First-principles data

We ran rVV10 on rhombohedral CdAl₂S₄ [R3̄m] and found that its lowest optical phonon frequency at Γ (imaginary shown as negative) is 53.51 1/cm.